r²SCAN gives stannite Cu₂ZnGeS₄ a square root of the 1D mean-square displacement of Ge at 0 K of 4.0 pm and a square root of the 1D mean-square displacement of Ge at 300 K of 8.2 pm. r²SCAN predicts that rhombohedral B₄C has a square root of the 1D mean-square displacement of B at 0 K of 4.9 pm, a square root of the 1D mean-square displacement of B at 300 K of 5.5 pm, a square root of the 1D mean-square displacement of C at 0 K of 4.8 pm and a square root of the 1D mean-square displacement of C at 300 K of 5.6 pm. r²SCAN predicts that wurtzite-stannite Cu₂CdGeS₄ [Pmn2₁, orthorhombic] has a square root of the 1D mean-square displacement of Cd at 0 K of 4.6 pm and a square root of the 1D mean-square displacement of Cd at 300 K of 12.0 pm. r²SCAN predicts that high-temperature clinoenstatite (MgSiO3) [C2/c] has a square root of the 1D mean-square displacement of O at 0 K of 5.4 pm, a square root of the 1D mean-square displacement of O at 300 K of 7.9 pm, a square root of the 1D mean-square displacement of Mg at 0 K of 5.0 pm, a square root of the 1D mean-square displacement of Mg at 300 K of 7.4 pm, a square root of the 1D mean-square displacement of Si at 0 K of 4.0 pm and a square root of the 1D mean-square displacement of Si at 300 K of 6.2 pm.